First-principles data

Task: estimate the HSE result for triclinic C$_{16}$H$_{17}$BrClNO$_2$ (space group #2).
Answer: calculated direct gap E$_g$^dir 5.31 eV and calculated band gap in the presence of spin-orbit coupling 5.27 eV

Q: What does r2SCAN+rVV10 give for the Pm$\bar{3}$m HoMg (100)/P4/nmm SrHCl (001) interface (remark: this method failed a lab check: work of separation)?
A: The work of separation is 0.53 J m-2.

Task: estimate the GGA-PBEsol result for Ta on the Li site (site 2 of 2) in hexagonal lithium peroxide (on 1 of 16 sublattice sites).
Answer: cell length a 3.011 Å, c lattice constant 8.752 Å, average distance from the impurity site to the 6 nearest atoms 2.023 Å and lattice volume change on a per-atom basis 7.519 %

Q: What does r2SCAN+rVV10 and r2SCAN give for spinel Dy$_2$CdS$_4$?
A: The mean longitudinal optical phonon energy is 36 meV.

Q: What does r²SCAN give for BaCu2Si2O7 (space group Pnma) (at 600 K)?
A: The median free path ℓ of the phonons that carry heat is 11 nm, the median group velocity v$_g$ of the heat carriers is 2.6 km s⁻¹ and the median phonon scattering time for heat-carrying modes is 3.5 ps.

Q: What does r2SCAN+rVV10 give for amorphous GeTe (remark: a learned potential made the glass)?
A: The density ρ is 5.53 g/cm^3.

Q: What does HSE give for orthorhombic NaLi$_2$Zr$_3$Rh$_3$Sn$_3$ (space group #44) (at 9 GPa)?
A: The cell length a is 4.486 Å, the lattice constant b is 13.46 Å, the c lattice constant is 6.354 Å, the density ρ is 8.446 g/cm^3, the mean distance to the closest neighbouring atom is 2.720 Å and the d$_{min}$(Na–first shell) is 2.763 Å.

Q: What does PET-OMat-S+D3(BJ) (machine-learned potential) give for Ge substituting for Sn in ZnIn2SnO6 (space group R3) (1 in 7)?
A: The ΔE$_{sub}$ is 0.16 eV.

Q: What does optB86b-vdW give for tetragonal tungsten disilicide (space group #139)?
A: The bulk modulus K is 221 GPa.
Experimentally, WSi2 (I4/mmm) has a bulk modulus of 222 GPa.

Q: What does HISS give for a neutral F vacancy (3-fold site) in CsMnF4 (space group P4/n) (24-atom cell)?
A: The calculated largest E$_g$ near the Fermi energy is 3.948 eV, the calculated gap between the highest occupied and lowest unoccupied levels is 3.948 eV, the net spin magnetization integrated over the cell is 17 μ_B and the maximum local spin moment is 4.349 μ_B.

Task: estimate the BEEF-vdW result for monoclinic BaCa$_3$MgTe$_5$ (space group #8).
Answer: formation energy per atom -1.50 eV per atom

Q: What does r²SCAN give for monoclinic AgGe$_2$O$_2$(AsO$_4$) (space group #15)?
A: The stiffness matrix element C$_{11}$ is 95.5 GPa, the stiffness matrix element C$_{12}$ is 53.7 GPa, the stiffness matrix element C$_{13}$ is 46.3 GPa, the stiffness matrix element C$_{22}$ is 87.9 GPa, the stiffness matrix element C$_{23}$ is 56.8 GPa and the stiffness matrix element C$_{33}$ is 157 GPa.

Q: What does r2SCAN+rVV10 give for rhombohedral AcAgTeSe (space group #166)?
A: The ⟨q$_{Bader}$⟩(Ag) is 0.18 e, the ⟨q$_{Bader}$⟩(Ac) is 1.97 e, the ⟨q$_{Bader}$⟩(Te) is -0.86 e and the ⟨q$_{Bader}$⟩(Se) is -1.29 e.

Task: estimate the r2SCAN+rVV10 result for wurtzite aluminum antimonide (for T = 600 K).
Answer: grain-interior phonon thermal conductivity parallel to a at 100 nm grain size 8.8 W/m-K, intragrain lattice thermal conductivity along b for a grain size of 100 nm 8.8 W/m-K and c-axis κ$_{ph}$ within one 100 nm crystallite 8.1 W/m-K

Q: What does HSE give for the In 3d5/2 core level of BiInO3 (space group Pna21)?
A: The binding energy relative to the valence band maximum is 439.85 eV.

Task: estimate the r2SCAN with HSE06 band edges result for a vacancy on the O sublattice in rhombohedral Sr$_7$Hf(BO$_3$)$_6$ (space group #148) (crystallographic site 18f, atomic coordinates (0.01, 0.74, 0.8)).
Answer: double donor level (+2/+1) above E$_v$ 2.97 eV, double donor level (+2/+1) below E$_c$ 3.16 eV, donor level (+1/0) above E$_v$ 3.54 eV, donor level (+1/0) below E$_c$ 2.58 eV, acceptor level (0/-1) above E$_v$ 5.73 eV and acceptor level (0/-1) below E$_c$ 0.40 eV